Computed values

Crystal, Space group, System, Method, Remark, Result
Mg₄Pt₅Cu, "P4/mmm, No. 123", "(101) slab, 11.6 Å thick film", PBEsol, doubtful, DOS within ~0.2 eV of E_F 0.359 states/eV per atom
ZrTiSbAs, P-3m1, -, r2SCAN, -, N(E_F) 0.36 per eV per atom
EuHgBr₂, "R3̄m, No. 166", -, r²SCAN+rVV10, -, magnetic moment on the europium atom 6.89 μ_B
BaPd₂Ag₃, "P6/mmm, No. 191", -, r2SCAN, -, average volume of barium atoms by Bader partitioning 25.5 Å^3; average volume of palladium atoms by Bader partitioning 20.0 Å^3; average volume of silver atoms by Bader partitioning 20.2 Å^3
CrAu₃, "Pm3̄m, No. 221", -, LDA+SOC, -, net magnetic moment μ 1.12 μB/atom
TbPdAs, Pnma, -, r2SCAN, -, cell volume per atom 19.3 A^3/atom
La2SeSF2, P4mm, -, r2SCAN, -, average volume of lanthanum atoms by Bader partitioning 19.1 Å^3; average volume of selenium atoms by Bader partitioning 29.1 Å^3; average volume of sulfur atoms by Bader partitioning 27.4 Å^3; average volume of fluorine atoms by Bader partitioning 12.3 Å^3
K₆PtF₁₂, "R3̄, No. 148", -, r2SCAN, -, N(E_F) with SOC 0.98 per eV per atom; binding energy per atom relative to free atoms (SOC included) 3.43 eV per atom
Y₂AgSn, "Amm2, No. 38", -, r2SCAN, -, Sn 5p orbital occupancy per atom 3.4; occupied Sn 5p band center relative to the Fermi level -2.11 eV
SrNiSi, "P4/nmm, No. 129", -, r2SCAN, -, a-axis length 4.010 Å; lattice constant c 8.834 Å; ρ 4.077 g/cm3; mean nearest-neighbour distance 2.591 Å; average distance between Sr and its 13 nearest neighbours 3.521 Å
r-BS, "R3̄m, No. 166", -, r²SCAN+D4, -, cell volume per atom 13.6 A^3/atom
monoclinic BiCrO₃, -, 600 K, r²SCAN+U, -, median mean free path of heat-carrying phonons 13 nm; median speed of heat-carrying phonons 2.5 km s⁻¹; median lifetime of heat-carrying phonons 5.7 ps
BaLaBi₂S₆, "P2₁/c, No. 14", -, r²SCAN+rVV10, -, K_0 54 GPa
Rb₂MnZr₂Se₆, "C2/m, No. 12", -, r²SCAN+rVV10, -, ΔH_f -1.48 eV per atom
KNaAuBi, P21/m, -, r²SCAN+rVV10, -, electron DOS effective mass 0.51 m0; effective density of states in the conduction band at room temperature 9.1e+18 per cm³; energy difference between the first and second conduction bands 0.65 eV; m_h* 0.63 m0; effective hole mass for density of states calculations 2.2 m0; N_v at room temperature 8.2e+19 per cm³
Hg3CdS4, I-42m, S 2p3/2 core level, HSE06, -, binding energy relative to the valence band maximum 160.30 eV
Cs3GdV2O8, P-3m1, -, r2SCAN, -, minimum V–O interatomic distance 1.66 Å; minimum Gd–O interatomic distance 2.31 Å; minimum Cs–O interatomic distance 2.92 Å
Sc₆Ni₂Si, "Immm, No. 71", -, r2SCAN, -, average Bader charge of Sc 1.14 e; average Bader charge of Ni -2.20 e; average Bader charge of Si -2.45 e
non-crystalline titanium-oxygen (33.3 at.% Ti and 66.7 at.% O), -, "Hf-on-Ti substitution, site-averaged", HSE06, this method missed its lab check; a learned potential made the glass, "vertical CTL (+1 → 0) vs. VBM 2.31 eV; E_C − E_t, vertical transition +1 → 0 1.93 eV"
CuNbS3, Pnma, (001) surface, r2SCAN, -, surface energy 0.06 J/m2
InGa₄As₂Sb₃, "F222, No. 22", "Ge-on-Ga substitution (site 2 of 2), site fraction 1/12", PBEsol, -, computed occupied-unoccupied gap 0.000 eV
Au3In4Bi3, P3m1, "(11-20) surface, 6.7 Å film", PET-MAD-S 1.6 (machine-learned potential), -, surface energy 0.41 J/m2
C₂₀H₂₈N₂O₄, "P1̄, No. 2", -, r²SCAN + spin-orbit coupling, -, valence-band spin-splitting energy 0.00 meV; linear spin-splitting coefficient for holes 0.00 eV Å; conduction band spin-splitting energy 0.00 meV; CB spin-splitting coefficient α 0.00 eV Å
HfTi₂Ga, "Cmcm, No. 63", -, r2SCAN, -, Hf 5d orbital occupancy per atom 2.9; occupied Hf 5d band center relative to the Fermi level -1.49 eV; Ti 3d orbital occupancy per atom 2.9; occupied Ti 3d band center relative to the Fermi level -1.08 eV; Ga 4s orbital occupancy per atom 1.2; occupied Ga 4s band center relative to the Fermi level -6.53 eV